Computed values

Within r²SCAN, orthorhombic GaIrSe$_{3}$ (No. 62) is found to have an electron density-of-states effective mass of 1.8 mₑ, an effective DOS N$_{c}$ (T = 300 K) of 6.2e+19 cm⁻³, a CB1–CB2 separation of 0.00 eV, a hole eff. mass of 1.0 mₑ, a density of states effective mass of holes of 1.5 mₑ and an effective density of states in the valence band at room temperature of 4.8e+19 cm⁻³.

orthorhombic ScFe$_{6}$Al$_{6}$ (No. 71) was studied in r²SCAN, where its enthalpy of formation equals -0.34 eV per atom.

orthorhombic Hg$_{3}$Te$_{2}$Se (No. 44) was studied in r²SCAN, where its enthalpy of formation equals -0.21 eV per atom.

trigonal Pd$_{3}$P$_{2}$Se$_{6}$S$_{2}$ (No. 164) was studied in r2SCAN+rVV10, where its average self-force constant of Pd equals 184 N/m, its average self-force constant of P equals 335 N/m, its average self-force constant of Se equals 152 N/m and its average self-force constant of S equals 164 N/m.

cubic Lu$_{3}$Au$_{3}$Bi$_{4}$ (No. 220) was studied in r2SCAN, Reuss's bound at 300 K, where its Reuss bulk modulus K$_{R}$ at room temperature (r2SCAN) equals 75.1 GPa.

Within r2SCAN+rVV10, La6SeCl8 (R-3) is found to have a wavelength at the reflectance minimum of 620 nm and a reflectance at the dip of 36 %.

orthorhombic Ag$_{5}$PTe$_{2}$S$_{4}$ (No. 38) was studied in HSE06 + spin-orbit coupling, where its a-axis Seebeck coefficient α$_{a}$ (undoped, T = 300 K) equals 437 uV/K, its a-axis Seebeck coefficient α$_{a}$ (undoped, T = 600 K) equals 346 uV/K, its a-axis Seebeck coefficient α$_{a}$ (undoped, T = 900 K) equals 354 uV/K, its thermopower S (undoped, b direction, 300 K) equals 15 uV/K, its thermopower S (undoped, b direction, 600 K) equals 25 uV/K and its thermopower S (undoped, b direction, 900 K) equals 24 uV/K.

Within r2SCAN+SOC, orthorhombic YbNiIn$_{2}$ (No. 63) (uniaxial strain ∥ [010]: -3%) is found to have a calculated band-gap energy of 0.00 eV.